DFT results

1. Ba8O7 [Fm-3m]: DFT (LDA) formation energy per atom -2.6 eV atom⁻¹
2. Pt2Te3 [R-3m]: DFT-r2SCAN DOS near E_F (about ±0.4 eV) 0.287 states/eV per atom
3. Sn4SiGe5 [R3m]: GFN1-xTB (tight binding) G_H 19.84 GPa, isotropic Young's modulus in the Voigt–Reuss–Hill (VRH) scheme 53.30 GPa, stiffness matrix element C11 79.18 GPa, stiffness matrix element C12 41.12 GPa, stiffness matrix element C13 42.40 GPa, stiffness matrix element C33 104.4 GPa
4. Nd2Mn3Sb4S12 [P-1]: DFT-r2SCAN effective mass of electrons at an angle of 9° to the crystallographic a axis 0.45 mₑ, electron effective mass m_e* at 20° to [01−1] 0.69 mₑ, electron effective mass m_e* at 11° to [111] 0.91 mₑ
5. LiMnAs [P4/nmm]: DFT-r2SCAN m_n* parallel to the (001) plane 0.83 mₑ, effective electron mass in the c direction 0.62 mₑ
6. ErCuP2 [Pnma]: DFT-r2SCAN K_0 109 GPa
7. CaMn2As2 [P-3m1]: r²SCAN shifted to the HSE06 gap n_⊥c (λ = 589 nm) 3.55, index of refraction along c at a wavelength of 589 nm 3.69
8. Ca2PaPuAs4 [P2/m]: r²SCAN+rVV10 V/N 26 Å³/atom
9. KTl3Br6 [P21/c]: r²SCAN+rVV10 convex hull distance ΔE_hull 18 meV/atom, E_coh per atom 2.70 eV atom⁻¹, density 5.58 g cm⁻³, SOC-corrected formation energy -0.968 eV atom⁻¹
10. VCrCo2 [P4/mmm]: DFT-r2SCAN product of resistivity and electron mean free path along the least favourable axis 10.7 ×10⁻¹⁶ Ω m², degree of transport spin polarisation 53 %
11. BiPd2O4 [P-1]: DFT-r2SCAN formation energy per atom -0.9 eV atom⁻¹
12. Pnnm NiSb2(010) on Pm-3n V3Sn(100): r²SCAN+rVV10 shortest interatomic distance across the interface 2.56 Å, ΔΦ (film relative to the substrate) 1.22 eV